Calculated properties

Task: estimate the r2SCAN meta-GGA result for Sn₂AgMgBa in I4̄m2.
Answer: mean atoms-in-molecules (AIM) basin volume for Ba 28.8 Å^3, mean atoms-in-molecules (AIM) basin volume for Mg 8.2 Å^3, mean atoms-in-molecules (AIM) basin volume for Ag 26.7 Å^3 and mean atoms-in-molecules (AIM) basin volume for Sn 38.2 Å^3

Task: estimate the r2SCAN meta-GGA result for SnV₂Ti in P4₂/mmc.
Answer: mean atoms-in-molecules (AIM) basin volume for Ti 12.5 Å^3, mean atoms-in-molecules (AIM) basin volume for V 14.6 Å^3 and mean atoms-in-molecules (AIM) basin volume for Sn 25.4 Å^3

Task: estimate the r2SCAN meta-GGA result for Co₄La₂Ge₃P in P4mm.
Answer: mean atoms-in-molecules (AIM) basin volume for La 20.6 Å^3, mean atoms-in-molecules (AIM) basin volume for Co 13.3 Å^3, mean atoms-in-molecules (AIM) basin volume for Ge 18.3 Å^3 and mean atoms-in-molecules (AIM) basin volume for P 18.4 Å^3

Q: What does r2SCAN+rVV10 give for In₄FrBr₅ in C2/m?
A: The mean atoms-in-molecules (AIM) basin volume for Fr is 44.6 Å^3, the mean atoms-in-molecules (AIM) basin volume for In is 32.3 Å^3 and the mean atoms-in-molecules (AIM) basin volume for Br is 40.4 Å^3.